Computed values

orthorhombic ErCoB4 (Cmmm, no. 65) by DFT (r2SCAN) (remark: 4f moments left out) → largest site-resolved magnetic moment 0.71 Bohr magnetons, spontaneous magnetization 0.00 T, magnitude of the spin polarisation P at the Fermi energy 0.00 %, min(E_non-FM) − EFM -10 meV per magnetic atom
tetragonal Y5Cu3(1 0 0) slab (P4/mmm, no. 123), terminated by a half-occupied layer of Y2Cu2, with Y3Cu beneath by DFT (r2SCAN) → mean in-plane tensile surface stress 0.0 N/m